Computed values

1. TiVRuSn(110) slab [F-43m], 8.9 Å thin film: vdW-DF-cx DOS near EF (about ±0.2 eV) 0.778 states/eV per atom, spin polarisation in the vicinity of the Fermi level 34.53 %, largest atomic spin magnetic moment 2.470 μ_B